## LuGaSe2 (R-3m)
r²SCAN+rVV10 results
zz component of the Lu electric-field-gradient tensor in its principal axis system: 0.21 ×10²¹ V/m²
ηQ(Lu): 0.00
size of the Lu NMR quadrupolar coupling CQ: 18.1 MHz
frequency of the uppermost Lu NQR line: 3.88 MHz
zz component of the Ga electric-field-gradient tensor in its principal axis system: -0.52 ×10²¹ V/m²
ηQ(Ga): 0.00

## cubic PbHfO3 (Pm-3m)
r²SCAN results
remark: with spin-orbit coupling
decomposition energy ΔEd (compound minus competing phases): 81 meV atom⁻¹

## La2MgPt4Si3(001) surface (P-4m2), outermost layer a half layer of Pt, subsurface La and, on the other side, outermost layer a half layer of Pt, subsurface MgSi
r²SCAN results
average surface energy: 1.34 J m⁻²
azimuthally averaged mean surface stress (tensile > 0): 1.1 N/m

## ordered MgSn0.5Si0.5P2(100) surface (I-4), 5.8 Å thick
r²SCAN results
surface electron affinity χ: 4.01 eV

## D019 Ti3In(0001) surface
r²SCAN results
workfunction: 4.28 eV

## WGe2 (I4/mmm), dilute-limit Hf incorporation
r²SCAN results
remark: it replaces W; with a chemical potential of 0.0 eV for the replaced atom
solution energy relative to the elemental solute: -1.00 eV

## Mg12IrIn6 (R-3)
r²SCAN results
plasma frequency ωp: 3.91 eV
root-mean-square Fermi velocity: 6.23 ×10⁵ m/s
ρ0λ product: 21.5 ×10⁻¹⁶ Ω m²
lowest free-carrier plasma energy: 3.78 eV
maximum plasma energy ħω_p: 3.98 eV
resistivity–mean free path product along the best axis: 21.3 ×10⁻¹⁶ Ω m²

## Sr2SnGaSi (Pm)
GGA-PBEsol results
remark: without LO-TO splitting
top zone-centre optical mode: 340 cm^-1